## BaSr5Te6 (C2/m)
r2SCAN + SOC results
σ/τ in the direction of maximum conductivity at zero doping and T = 900 K: 0.00011 ×10¹⁸ per Ω m s
second-highest principal conductivity over scattering time at 900 K without doping: 0.00011 ×10¹⁸ per Ω m s
smallest principal value of intrinsic σ/τ at 900 K: 0.00011 ×10¹⁸ per Ω m s

## chalcopyrite CuGaS2 (I-42d)
r2SCAN + SOC results
σ/τ at zero doping and T = 900 K: 0.0028 ×10¹⁸ per Ω m s

## SrLaTa2O3N3 (P1)
r2SCAN + SOC results
σ/τ at zero doping and T = 900 K: 0.0025 ×10¹⁸ per Ω m s

## CuAlSnS4 (Imma)
r2SCAN + SOC results
remark: The undoped crystal's own electrons and holes change the coefficient by 10 μV/K or more up to 10¹⁸ per cm³ at 600 K and up to 10¹⁹ at 900 K, and the second set's often at heavier doping and lower temperature too. Those values, of which some even have their sign reversed, hang on the gap, and on giving electrons and holes the same relaxation time. r2SCAN usually makes a gap too narrow. HSE06 gives these bands a gap of 1.46 eV
ratio of a-axis electrical conductivity to relaxation time at 600 K without doping: 0.0047 ×10¹⁸ per Ω m s
ratio of a-axis electrical conductivity to relaxation time at 900 K without doping: 0.12 ×10¹⁸ per Ω m s
undoped conductivity σ along lattice vector b divided by scattering time τ at 600 K: 0.0037 ×10¹⁸ per Ω m s
undoped conductivity σ along lattice vector b divided by scattering time τ at 900 K: 0.11 ×10¹⁸ per Ω m s
σcc/τ at zero doping and T = 600 K: 0.0053 ×10¹⁸ per Ω m s
σcc/τ at zero doping and T = 900 K: 0.13 ×10¹⁸ per Ω m s

## ScAlCO (R-3m)
r2SCAN + SOC results
remark: The undoped crystal's own electrons and holes change the coefficient by 10 μV/K or more up to 10¹⁸ per cm³ at 600 K and up to 10¹⁹ at 900 K, and the second set's often at heavier doping and lower temperature too. Those values hang on the gap, and on giving electrons and holes the same relaxation time. r2SCAN usually makes a gap too narrow. HSE06 gives these bands a gap of 1.18 eV
ratio of a-axis electrical conductivity to relaxation time at 300 K without doping: 4.6e-05 ×10¹⁸ per Ω m s
ratio of a-axis electrical conductivity to relaxation time at 600 K without doping: 0.049 ×10¹⁸ per Ω m s
ratio of a-axis electrical conductivity to relaxation time at 900 K without doping: 0.60 ×10¹⁸ per Ω m s
σcc/τ at zero doping and T = 300 K: 6e-06 ×10¹⁸ per Ω m s
σcc/τ at zero doping and T = 600 K: 0.0050 ×10¹⁸ per Ω m s
σcc/τ at zero doping and T = 900 K: 0.052 ×10¹⁸ per Ω m s

## Sb4S3 (R-3m)
r2SCAN + SOC results
remark: The undoped crystal's own electrons and holes change the coefficient by 10 μV/K or more up to 10²⁰ per cm³ at 300 K, up to 10²¹ at 600 K and up to 10²¹ at 900 K, and the second set's often at heavier doping and lower temperature too. Those values, of which some even have their sign reversed, hang on the overlap, and on giving electrons and holes the same relaxation time. r2SCAN can close a real gap. HSE06 gives these bands no gap
ratio of a-axis electrical conductivity to relaxation time at 300 K without doping: 39 ×10¹⁸ per Ω m s
ratio of a-axis electrical conductivity to relaxation time at 600 K without doping: 36 ×10¹⁸ per Ω m s
ratio of a-axis electrical conductivity to relaxation time at 900 K without doping: 36 ×10¹⁸ per Ω m s

## NaCdAs (Pnma)
r2SCAN + SOC results
remark: The undoped crystal's own electrons and holes change the coefficient by 10 μV/K or more up to 10¹⁹ per cm³ at 300 K, up to 10¹⁹ at 600 K and up to 10²⁰ at 900 K, and the second set's often at heavier doping and lower temperature too. Those values, of which some even have their sign reversed, hang on the gap, and on giving electrons and holes the same relaxation time. r2SCAN can close a real gap. HSE06 gives these bands a gap of 0.14 eV
σ/τ at zero doping and T = 600 K: 1.0 ×10¹⁸ per Ω m s
σ/τ at zero doping and T = 900 K: 2.0 ×10¹⁸ per Ω m s

## MgTiIrGa (F-43m)
r2SCAN + SOC results
remark: The undoped crystal's own electrons and holes change the coefficient by 10 μV/K or more up to 10¹⁸ per cm³ at 900 K, and the second set's often at heavier doping and lower temperature too. Those values hang on the gap, and on giving electrons and holes the same relaxation time. HSE06 gives these bands a gap of 1.49 eV
σ/τ at zero doping and T = 600 K: 0.00037 ×10¹⁸ per Ω m s
σ/τ at zero doping and T = 900 K: 0.030 ×10¹⁸ per Ω m s